{"formula": "Ru5AuGa6", "sg": "Immm", "xc": "DFT (r2SCAN)", "absorption of a small sphere in water (400 to 700 nm) [μm²/μm³]": 14, "absorption of a small sphere in water (700 to 1350 nm) [μm²/μm³]": 8.6}
{"formula": "Ca3AuZn2", "sg": "P4/mmm", "xc": "DFT (r2SCAN)", "absorption of a small sphere in water (400 to 700 nm) [μm²/μm³]": 39, "absorption of a small sphere in water (700 to 1350 nm) [μm²/μm³]": 3.7}
{"formula": "Sc3Ga4", "sg": "I4/mmm", "xc": "DFT (r2SCAN)", "absorption of a small sphere in water (400 to 700 nm) [μm²/μm³]": 17, "absorption of a small sphere in water (700 to 1350 nm) [μm²/μm³]": 6.4}
{"formula": "La4YTe5", "sg": "I4/m", "xc": "r2SCAN+rVV10", "absorption of a small sphere in water (400 to 700 nm) [μm²/μm³]": 20, "absorption of a small sphere in water (700 to 1350 nm) [μm²/μm³]": 23}
{"formula": "Y4GaPTe2", "sg": "P2/m", "xc": "r2SCAN+rVV10", "absorption of a small sphere in water (400 to 700 nm) [μm²/μm³]": 14, "absorption of a small sphere in water (700 to 1350 nm) [μm²/μm³]": 9.4}
{"formula": "La2MgCSb", "sg": "P4/mmm", "xc": "DFT (r2SCAN)", "absorption of a small sphere in water (400 to 700 nm) [μm²/μm³]": 11, "absorption of a small sphere in water (700 to 1350 nm) [μm²/μm³]": 9.7}
{"formula": "Zr2AuAl", "sg": "Pmmm", "xc": "DFT (r2SCAN)", "absorption of a small sphere in water (400 to 700 nm) [μm²/μm³]": 16, "absorption of a small sphere in water (700 to 1350 nm) [μm²/μm³]": 5.9}
{"formula": "Lu2Au", "sg": "Pnma", "xc": "DFT (r2SCAN)", "absorption of a small sphere in water (400 to 700 nm) [μm²/μm³]": 21, "absorption of a small sphere in water (700 to 1350 nm) [μm²/μm³]": 5.9}
{"formula": "HfNiRhAu", "sg": "Pmmm", "xc": "DFT (r2SCAN)", "absorption of a small sphere in water (400 to 700 nm) [μm²/μm³]": 7.4, "absorption of a small sphere in water (700 to 1350 nm) [μm²/μm³]": 1.7}
{"formula": "RbCr3F9", "sg": "P6/mmm", "xc": "r2SCAN+U", "absorption of a small sphere in water (400 to 700 nm) [μm²/μm³]": 1.0, "absorption of a small sphere in water (700 to 1350 nm) [μm²/μm³]": 23}
{"formula": "CoPt", "sg": "C2/m", "xc": "DFT (r2SCAN)", "absorption of a small sphere in water (400 to 700 nm) [μm²/μm³]": 12, "absorption of a small sphere in water (700 to 1350 nm) [μm²/μm³]": 3.3}
{"formula": "NiCrCl6", "sg": "P-31m", "xc": "r2SCAN+U+rVV10", "absorption of a small sphere in water (400 to 700 nm) [μm²/μm³]": 2.8, "absorption of a small sphere in water (700 to 1350 nm) [μm²/μm³]": 5.3}
{"formula": "TiNiAuAl", "sg": "F-43m", "xc": "DFT (r2SCAN)", "absorption of a small sphere in water (400 to 700 nm) [μm²/μm³]": 11, "absorption of a small sphere in water (700 to 1350 nm) [μm²/μm³]": 8.0}
{"formula": "Ni3Pt3Al2", "sg": "Pmmm", "xc": "DFT (r2SCAN)", "absorption of a small sphere in water (400 to 700 nm) [μm²/μm³]": 13, "absorption of a small sphere in water (700 to 1350 nm) [μm²/μm³]": 3.3}
{"formula": "Pd3Ag2Ga8", "sg": "P2/m", "xc": "DFT (r2SCAN)", "absorption of a small sphere in water (400 to 700 nm) [μm²/μm³]": 14, "absorption of a small sphere in water (700 to 1350 nm) [μm²/μm³]": 3.5}
{"formula": "IrPd2In3", "sg": "Cmmm", "xc": "DFT (r2SCAN)", "absorption of a small sphere in water (400 to 700 nm) [μm²/μm³]": 23, "absorption of a small sphere in water (700 to 1350 nm) [μm²/μm³]": 7.5}
{"formula": "BaTi2As2", "sg": "I4/mmm", "xc": "DFT (r2SCAN)", "absorption of a small sphere in water (400 to 700 nm) [μm²/μm³]": 14, "absorption of a small sphere in water (700 to 1350 nm) [μm²/μm³]": 11}
{"formula": "CaRh2GaP", "sg": "I4mm", "xc": "DFT (r2SCAN)", "absorption of a small sphere in water (400 to 700 nm) [μm²/μm³]": 17, "absorption of a small sphere in water (700 to 1350 nm) [μm²/μm³]": 6.7}
{"formula": "Ag4AuZn10", "sg": "C2/m", "xc": "DFT (r2SCAN)", "absorption of a small sphere in water (400 to 700 nm) [μm²/μm³]": 14, "absorption of a small sphere in water (700 to 1350 nm) [μm²/μm³]": 1.6}
{"formula": "Hf4Ir3Pd", "sg": "Pm", "xc": "DFT (r2SCAN)", "absorption of a small sphere in water (400 to 700 nm) [μm²/μm³]": 11, "absorption of a small sphere in water (700 to 1350 nm) [μm²/μm³]": 6.0}
{"formula": "LaIr5P2", "sg": "Immm", "xc": "DFT (r2SCAN)", "absorption of a small sphere in water (400 to 700 nm) [μm²/μm³]": 11, "absorption of a small sphere in water (700 to 1350 nm) [μm²/μm³]": 4.3}
{"formula": "TaRhCu2", "sg": "I-4m2", "xc": "DFT (r2SCAN)", "absorption of a small sphere in water (400 to 700 nm) [μm²/μm³]": 9.7, "absorption of a small sphere in water (700 to 1350 nm) [μm²/μm³]": 4.0}
{"formula": "ScAgSb2", "sg": "P4/nmm", "xc": "DFT (r2SCAN)", "absorption of a small sphere in water (400 to 700 nm) [μm²/μm³]": 14, "absorption of a small sphere in water (700 to 1350 nm) [μm²/μm³]": 5.3}
{"formula": "La2Pt3Au4", "sg": "Fmmm", "xc": "DFT (r2SCAN)", "absorption of a small sphere in water (400 to 700 nm) [μm²/μm³]": 16, "absorption of a small sphere in water (700 to 1350 nm) [μm²/μm³]": 4.2}